First-principles data

| formula | symmetry | functional | result |
|---|---|---|---|
| Co2 Pd1 Zr5 | I4/mcm | DFT (r2SCAN) | Zr–Co nearest-neighbor distance 2.61 Å; Zr–Pd nearest-neighbor distance 2.81 Å |
| Be15 Cu8 Ta6 | Fm$\bar{3}$m | DFT (r2SCAN) | nearest-neighbour spacing d(Be–Be) 2.20 Å; Cu–Be nearest-neighbor distance 2.29 Å; Ta–Be nearest-neighbor distance 2.64 Å |